| Compound | Symmetry | Theory | Result |
|---|---|---|---|
| thulium oxyiodide (TmOI) | P4/nmm, tetragonal | vdW-DF-cx | unit-cell volume (Z = 2) 134.4 Å³ |
| Mg2HgCdS4 | I-42m, tetragonal | r²SCAN | unit cell volume 385.9 Å³; number of formula units Z 2 |